PET-OMat-S (machine-learned potential) predicts that Mg2Cd2STe3 (space group Pmm2) has a cell volume of 258.9 Å³ and a number of formula units Z of 1.
r²SCAN predicts that hexagonal ZnS has a conventional cell volume (4 atoms) of 78.27 Å³.
EAM (force field) gives Fe2PdCo3Ni3 (space group P31m) a cell volume of 104.9 Å³ and a number of formula units Z of 1.
PET-OMat-S (machine-learned potential) gives Fe3CoPtNi7 (space group Pmm2) a cell volume V of 137.8 Å³, a number of formula units Z of 1 and a volume per atom of 11.48 Å³.
r²SCAN predicts that AgSbOSe (space group P4/nmm) has a volume of the conventional unit cell (8 atoms) of 144.8 Å³.
PET-MAD-S 1.6 (machine-learned potential) predicts that RhNb (space group P4/mmm) has a conventional cell volume (2 atoms) of 31.33 Å³.
PBEsol gives HfSn3O8 (space group Pmmm) a volume of the unit cell (Z = 1) of 147.2 Å³.
r2SCAN+rVV10 predicts that In2S3 (space group Cmc21) has a cell volume of 476.2 Å³ and a number of atoms in the cell of 20.
PET-OMat-S (machine-learned potential) gives Cd2SSe (space group P3m1) a unit cell volume of 112.0 Å³ and a number of formula units Z of 1.
r²SCAN gives TaTi3C4 (space group Pm-3m) a unit cell volume of 83.20 Å³ and a number of formula units Z of 1.
r²SCAN predicts that CsCl-type GaRu has a volume of the unit cell of 27.00 Å³ and a number of formula units Z of 1.
PBEsol predicts that SiGe (space group Imm2) has a conventional cell volume of 257.3 Å³ and a number of formula units Z of 6.
r2SCAN+SOC predicts that Ag3Al5 (space group P2/m) has a unit cell volume of 131.1 Å³, a number of atoms in the cell of 8 and a volume per atom of 16.38 Å³.
LAK predicts that Heusler AlHfPd2 (space group Fm-3m) has a unit-cell volume (Z = 4) of 270.4 Å³ and a volume per atom of 16.90 Å³.
r2SCANh gives AgSi2P3 (space group Cm) a cell volume V of 231.6 Å³, a number of atoms in the cell of 12 and a volume per atom of 19.30 Å³.
HISS+SOC predicts that SnRuHf (space group F-43m) has a cell volume of 248.2 Å³ and a number of atoms in the cell of 12.
PBEsol predicts that NiMnPdCo (space group C2/m) has a unit-cell volume (16 atoms) of 185.9 Å³.
PET-OMAD-S+D3(BJ) (machine-learned potential) predicts that Ga4HgAs4Se (space group R3m) has a conventional cell volume (hexagonal axes, 30 atoms) of 689.4 Å³.
r²SCAN predicts that BaPdIn6 (space group P4/mmm) has a conventional cell volume (8 atoms) of 212.7 Å³.
r2SCAN+D4 predicts that CdGa2Ge2Te2Br2 (space group R-3m) has a unit cell volume (hexagonal axes, Z = 3) of 768.7 Å³.
r²SCAN gives Au2Ta (space group I4/mmm) a unit cell volume (6 atoms) of 103.7 Å³.
PET-OMat-S (machine-learned potential) predicts that In8Au2Ir2Ca3Sr (space group Cm) has a unit cell volume (32 atoms) of 774.3 Å³ and a volume per atom of 24.20 Å³.
PET-MAD-S 1.6 (machine-learned potential) gives Cs2GeF2Br2Cl2 (space group Fmmm) a unit cell volume of 1079 Å³ and a number of formula units Z of 4.
PBE predicts that PdBi (space group P21/c) has a cell volume (Z = 8) of 350.9 Å³ and a volume per atom of 21.93 Å³.